Simulation summary

formula & space group & case & method & net magnetic moment μ [Bohr magnetons per atom] \\
\hline
IrBa₂O₄ & I4/mmm, tetragonal & - & DFT-r2SCAN & 0.12 \\
Ga₄CuBa₄ & P4₂/nmc, tetragonal & - & DFT-r2SCAN & 0.10 \\
Co₃ZnRb₂F₁₂ & P1̄, triclinic & - & r2SCAN+U & 0.17 \\
MnHf₂Se₃S₃ & Cm, monoclinic & lattice fixed to that of Ti₂MnSe₃S₃ & DFT (LDA) & 0.31 \\
GaTh₂Si₃ & Imm2, orthorhombic & - & DFT-r2SCAN & 0.00 \\
RhNiS₄ & P2₁/c, monoclinic & - & DFT-r2SCAN & 0.00 \\
Mn₄Ca₃SrO₁₂ & Pm, monoclinic & - & r2SCAN+U & 0.00 \\
Sn₂GaFe₃ & P6/mmm, hexagonal & - & DFT-r2SCAN & 0.00 \\
C15 Mo₂Hf & - & - & AM05 & 0.00 \\
W₂Si & I4/mcm, tetragonal & - & DFT-r2SCAN & 0.00 \\
Ba3Ge2P4 & P21/c & - & r2SCAN+rVV10 & 0.00 \\
CrAg₂BaSe₄ & I222, orthorhombic & - & r2SCAN+rVV10 & 0.26 \\